Simulation summary

In4AlSb3P2 [Cm], +0.5% biaxial strain in the (001) plane by DFT (PBEsol) => lowest optical phonon at the zone centre (negative if imaginary) 37.84 cm⁻¹